DFT results

MnSbSe in P21/c was studied in DFT-HSE06, where its calculated gap of one spin equals 1.17 eV.

Within DFT-r2SCAN, Zn2GeSiAs4 in I-4, #82 (remark: without LO-TO splitting) is found to have a highest zone-center phonon frequency of 384 cm-1.